Calculated properties

Calculations on GeC (P42/mnm) with GFN1-xTB (tight binding) yield a unit cell volume of 104.9 Å³ and a number of formula units Z of 4.